DFT results

At the r2SCAN level, delafossite CuN₂Ta (R3̄m, #166) shows a unit-cell volume (hexagonal axes, Z = 3) of 148.4 Å³. At the PBEsol level, CoGe₂NiPd₂ (P4̄m2, #115) shows a unit cell volume of 79.40 Å³ and a number of formula units Z of 1. According to SevenNet-l3i5 (machine-learned potential), V8CrW3 (C2/m) has a volume of the unit cell (Z = 2) of 333.3 Å³. According to r²SCAN+rVV10, AuCs₆PoSb (P6̄, #174) has a unit-cell volume (Z = 1) of 461.0 Å³.